Simulation summary

formula	space group	case	theory	remark	result
ZnCdSe2	Pnma, No. 62	(0 1 5) face, top layer Zn, then Se	r2SCAN+rVV10	-	computed E_g,surf 1.11 eV
hexagonal-diamond Ge	P63/mmc	P on Ge's site, in the growth that favours it most	r2SCAN with HSE06 band edges	further charges may be stable	defect formation energy with E_F halfway between the VBM and CBM 0.53 eV
tetragonal KHF2	-	-	PBE0	the highest polar mode's	transverse optical phonon frequency at the Γ point 1368 cm-1
ilmenite SnTiO3	-	-	r2SCAN+rVV10	-	magnetization M 0.00 μ_B/atom
Be4BPS4	R3m, No. 160	(11-20) face	DFT-r2SCAN	-	surface energy γ 0.86 J m⁻²
MgLa2As2	P4/mbm, No. 127	-	r2SCAN+rVV10	-	bulk resistivity times mean free path along the axis where the product is largest 102 ×10⁻¹⁶ Ω m²
Ag2CdSiTe4	I-42m	-	PET-OMAD-S+D3(BJ) (machine-learned potential)	-	wavenumber of the lowest-lying optical phonon at the Brillouin zone centre (negative if imaginary) 29.31 cm-1; mean κ_lat (T = 300 K) 0.645 W/m·K; κ_lat ⊥ c at room temperature 0.678 W/m·K; lattice thermal conductivity in the c direction at room temperature 0.579 W/m·K; mean phonon thermal conductivity κ_ph at room temperature, excluding phonon-isotope scattering 0.648 W/m·K
Li3NaSi6	Pnma, No. 62	at 600 K	DFT-r2SCAN	-	3rd-order/2nd-order force ratio in percent for thermal displacements with classical statistics 29; 100 × τ_4ph⁻¹/τ_total⁻¹ for heat-carrying modes 16; percent of lattice heat conduction due to interband phonon tunneling 30
Ca2CdO2Cl2	C2/m	-	DFT-HSE06	-	computed band gap 4.87 eV
Zr3HfO	Pm-3m, No. 221	-	DFT-PBEsol	-	bulk modulus K 141 GPa
beta-Si3N4	-	Si–O defect pair (Si_N–O_i)	DFT-HSE06	Si_N–O_i(+1) can rearrange into a lower defect; the host may rearrange around Si_N–O_i(+1); Si_N–O_i can rearrange into a lower defect	metastable (+2/+1) charge transition level above the VBM 0.84 eV; metastable (+2/+1) charge transition level below the CBM 4.94 eV; metastable (+1/0) charge transition level above the VBM 2.41 eV; metastable (+1/0) charge transition level below the CBM 3.37 eV
SbO2F	Cc, No. 9	Mo incorporated on the Sb sublattice	r2SCAN with HSE06 band edges	further charges may be stable	(+1/0) charge transition level above the VBM 2.73 eV
Zn6BeS7	R3m, No. 160	-	DFT-r2SCAN	-	ΔH_f -0.99 eV per atom
FeGaTeO6	P-31c	at 300 K	r2SCAN+U	-	lattice thermal conductivity 9.2 W/m·K; phonon thermal conductivity of the isotopically pure crystal 9.3 W/m·K; lattice thermal conductivity κ_L for 100 nm grains 6.0 W/m·K; thermal diffusivity of the lattice 3.2 mm²/s; heat capacity at constant volume (C_v) 2.85 MJ/(m³ K); anharmonic phonon line width in % of frequency (heat-capacity-weighted average) 1.5
Sn5GeSi4	Imm2, No. 44	-	DFT-HSE06	-	computed band gap 0.84 eV
Li3La2NpS6	C2/m	-	DFT-r2SCAN	-	m_e* (5° from a*) 0.60 m0; effective mass of electrons in the plane perpendicular to that direction 0.58 m0
ReBr3	R-3m, No. 166	-	r2SCAN+rVV10	-	pressure dependence ∂ν_i/∂P of the highest-frequency vibration 2.0 cm-1/GPa; mode Grüneisen parameter of the highest-frequency phonon 0.09; min. Grüneisen γ (modes ≥ 50 cm-1) -0.2; bulk modulus (K) 13 GPa
SrAg4In2Al	R-3m	-	DFT-r2SCAN	-	closest Ag–Al contact distance 2.62 Å; closest Ag–In contact distance 2.71 Å; closest Sr–Ag contact distance 3.43 Å
ScMgNi	I4mm	-	DFT-r2SCAN	-	mean Bader effective charge Q_B of Sc 1.31 e; mean Bader effective charge Q_B of Mg 1.11 e; mean Bader effective charge Q_B of Ni -2.42 e
C6H4Cl2O2S	P21/c, No. 14	-	r2SCAN+rVV10 shifted to the HSE06 gap	-	lowest photon energy with direct absorption coefficient α_dir ≥ 1 μm⁻¹ 4.29 eV; computed energy difference ΔE (absorption onset minus band gap) 0.12 eV; lowest photon energy with direct absorption coefficient α_dir ≥ 10 μm⁻¹ 4.39 eV; coefficient of direct absorption for 589 nm light 0.00 per μm; photovoltaic efficiency limit of a 0.5 μm film from direct optical transitions 0.0 %
Hg3WO4	C2/c	temperature: 600, bands: hse06, carriers: holes, doping: 19	AMSET without the carriers' screening of phonons (r2SCAN's bands fitted to HSE06's, with spin-orbit coupling)	-	p-type Seebeck coefficient S (10¹⁹ cm⁻³, 600 K, AMSET) 319 μV/K; maximum p-type power factor at 600 K from AMSET 2.5 μW/(cm K²); doping-optimised p-type AMSET power factor along the most favourable axis at 600 K 3.7 μW/(cm K²); AMSET p-type PF_best/PF_worst at 600 K and the optimal doping for the best axis 3.1; figure of merit zT at 600 K and optimal hole doping, using an assumed value of κ_l 0.13
Ru3Ba2O10	C2/m, No. 12	-	DFT-r2SCAN	-	electron occupation of the 5p subshell per barium atom 5.9; occupied Ba 5p band center relative to the Fermi level -11.21 eV; electron occupation of the 4d subshell per ruthenium atom 5.6; occupied Ru 4d band center relative to the Fermi level -4.61 eV; electron occupation of the 2p subshell per oxygen atom 4.9; occupied O 2p band center relative to the Fermi level -3.49 eV
TiZrCS	P63mc, No. 186	-	DFT-r2SCAN	metallic, and in good metals electrons carry most of the heat	Pugh's ratio B/G 1.42; P-wave velocity V_P 7.96 km s⁻¹; transverse speed of sound 4.80 km s⁻¹; mean sound speed 5.31 km s⁻¹; T_D 656 K; amorphous limit of the lattice thermal conductivity 1.7 W/m·K
Ga7InAs8	F-43m, No. 216	Si incorporated on the Ga sublattice, site 24g at 0.0 0.25 0.25	r2SCAN with HSE06 band edges	further charges may be stable	(+1/0) charge transition level below the CBM 0.00 eV